According to r²SCAN, hexagonal Ni2La2Te (P-6m2) has a calculated E_g of 0.00 eV.
At the HSE06 level, tetragonal Lu2Ce2O7 (P-4m2) shows a calculated E_g of 3.47 eV.
According to PBE, a (100) slab of tetragonal FeLaSi (P4/nmm) (12.1 Å thick film) (remark: doubtful) has a density of states N(E) averaged over approximately E_F ± 0.2 eV of 1.183 states/eV per atom.
According to PBEsol, Pd3Pb2Se2 (R-3m) has an E_f of -0.41 eV atom⁻¹.
At the PBEsol level, GaN: GaN with 1 F, 1 N and 1 Si added, and 1 Ga removed, structure 168b97 shows a ΔE vs. initial structure of -0.63 eV.
At the PBE level, tetragonal Os2NpSi2 (I4/mmm) shows an E_f of -0.44 eV atom⁻¹.
According to r²SCAN, ReAlGe (P4/nmm) has a volume of 14.3 Å^3/atom.
At the PBEsol level, hexagonal palladium(II) selenide (P6_3/mmc) (remark: without LO-TO splitting) shows a highest phonon wavenumber at q = 0 (without LO–TO splitting) of 191 cm-1.
At the RPBE level, trigonal SnSi3 (P3m1) (biaxial ε_∥ = -1.6%, (0001) plane) shows a volume of 23.8 Å^3/atom.
According to PBEsol, ilmenite-type manganese metastannate has a magnetization M of 0.00 μ_B/atom.
According to r2SCAN+rVV10, cubic AuBa2N (Fd-3m) has a bulk modulus B_0 of 46 GPa.
At the PET-OMat-S (machine-learned potential) level, orthorhombic ZnMg3O4 (Cmmm) (under uniaxial strain of -2.4% in the [010] direction) shows a volume of 9.7 Å^3/atom.